DFT results

hexagonal Nb4CuGaC2 (P-6m2) by r2SCAN meta-GGA -> bare Drude plasma energy 2.89 eV, lowest bare plasma energy over all polarisations 1.97 eV, ħω of the lowest plasmon 18.82 eV, solar energy absorption of an opaque layer 44 %, luminous transmittance of a 10 nm thick film 26 %, width of the hyperbolic frequency range 0.00 eV
monoclinic Y3Ga8 (C2/m) by r2SCAN meta-GGA -> bare Drude plasma energy 3.54 eV, lowest bare plasma energy over all polarisations 2.97 eV, ħω of the lowest plasmon 14.10 eV, solar energy absorption of an opaque layer 44 %, luminous transmittance of a 10 nm thick film 17 %, width of the hyperbolic frequency range 0.00 eV
LuOs2Al10 (Cmcm) by r2SCAN meta-GGA -> bare Drude plasma energy 2.17 eV, lowest bare plasma energy over all polarisations 1.87 eV, ħω of the lowest plasmon 18.06 eV, solar energy absorption of an opaque layer 44 %, luminous transmittance of a 10 nm thick film 14 %, width of the hyperbolic frequency range 0.00 eV
La4AsPS2 (P2/m) by r2SCAN+rVV10 -> bare Drude plasma energy 4.17 eV, lowest bare plasma energy over all polarisations 4.02 eV, ħω of the lowest plasmon 1.54 eV, width of the transparent region above the plasmon frequency 0.49 eV, solar energy absorption of an opaque layer 56 %, luminous transmittance of a 10 nm thick film 70 %
cubic Ta6NbGa (Pm-3) by r2SCAN meta-GGA -> bare Drude plasma energy 3.25 eV, ħω of the lowest plasmon 20.92 eV, −Re(ε)/Im(ε) at a wavelength of 633 nm 0.24, solar energy absorption of an opaque layer 34 %, luminous transmittance of a 10 nm thick film 18 %, average interband ε₂ between 800 and 2500 nm 73
Ta3NbW2 (P4/mmm) by r2SCAN meta-GGA -> bare Drude plasma energy 6.94 eV, lowest bare plasma energy over all polarisations 5.39 eV, ħω of the lowest plasmon 23.33 eV, −Re(ε)/Im(ε) at a wavelength of 633 nm 0.19, solar energy absorption of an opaque layer 35 %, luminous transmittance of a 10 nm thick film 27 %
tetragonal GaAl (I41/amd) by r2SCAN meta-GGA -> bare Drude plasma energy 12.53 eV, lowest bare plasma energy over all polarisations 12.45 eV, ħω of the lowest plasmon 14.69 eV, −Re(ε)/Im(ε) at a wavelength of 633 nm 2.5, solar energy absorption of an opaque layer 8 %, luminous transmittance of a 10 nm thick film 7 %
Ti6GaC4 (Cmcm) by r2SCAN meta-GGA -> bare Drude plasma energy 3.15 eV, lowest bare plasma energy over all polarisations 2.35 eV, ħω of the lowest plasmon 20.79 eV, solar energy absorption of an opaque layer 50 %, luminous transmittance of a 10 nm thick film 25 %, width of the hyperbolic frequency range 0.00 eV
tetragonal Hf4NiPd (P4/mcc) by r2SCAN meta-GGA -> bare Drude plasma energy 1.88 eV, lowest bare plasma energy over all polarisations 1.61 eV, ħω of the lowest plasmon 15.93 eV, −Re(ε)/Im(ε) at a wavelength of 633 nm 0.38, solar energy absorption of an opaque layer 36 %, luminous transmittance of a 10 nm thick film 26 %
Sr2Ag (I4/mcm) by r2SCAN meta-GGA -> bare Drude plasma energy 3.61 eV, ħω of the lowest plasmon 4.38 eV, width of the transparent region above the plasmon frequency 0.00 eV, −Re(ε)/Im(ε) at a wavelength of 633 nm 1.3, solar energy absorption of an opaque layer 32 %, luminous transmittance of a 10 nm thick film 54 %
hexagonal Ti4AuSnC2 (P-6m2) by r2SCAN meta-GGA -> bare Drude plasma energy 3.18 eV, lowest bare plasma energy over all polarisations 2.30 eV, ħω of the lowest plasmon 15.21 eV, solar energy absorption of an opaque layer 45 %, luminous transmittance of a 10 nm thick film 25 %, width of the hyperbolic frequency range 0.00 eV
EuCuAs (P63/mmc) by r2SCAN meta-GGA -> bare Drude plasma energy 1.59 eV, lowest bare plasma energy over all polarisations 0.99 eV, ħω of the lowest plasmon 13.72 eV, solar energy absorption of an opaque layer 63 %, luminous transmittance of a 10 nm thick film 28 %, width of the hyperbolic frequency range 0.00 eV
orthorhombic ScWB3 (Cmcm) by r2SCAN meta-GGA -> bare Drude plasma energy 3.53 eV, lowest bare plasma energy over all polarisations 3.02 eV, ħω of the lowest plasmon 22.88 eV, solar energy absorption of an opaque layer 45 %, luminous transmittance of a 10 nm thick film 21 %, width of the hyperbolic frequency range 0.00 eV
orthorhombic Sc2PtAl (Pmm2) by r2SCAN meta-GGA -> bare Drude plasma energy 3.86 eV, lowest bare plasma energy over all polarisations 2.08 eV, ħω of the lowest plasmon 13.48 eV, solar energy absorption of an opaque layer 46 %, luminous transmittance of a 10 nm thick film 28 %, width of the hyperbolic frequency range 0.20 eV
tetragonal FeCo2AlC (P4/mmm) by r2SCAN meta-GGA -> bare Drude plasma energy 2.63 eV, ħω of the lowest plasmon 17.06 eV, solar energy absorption of an opaque layer 49 %, luminous transmittance of a 10 nm thick film 30 %, average interband ε₂ between 800 and 2500 nm 30
orthorhombic Ni8Ge2P (Immm) by r2SCAN meta-GGA -> bare Drude plasma energy 3.91 eV, lowest bare plasma energy over all polarisations 3.31 eV, ħω of the lowest plasmon 18.68 eV, −Re(ε)/Im(ε) at a wavelength of 633 nm 0.39, solar energy absorption of an opaque layer 39 %, luminous transmittance of a 10 nm thick film 30 %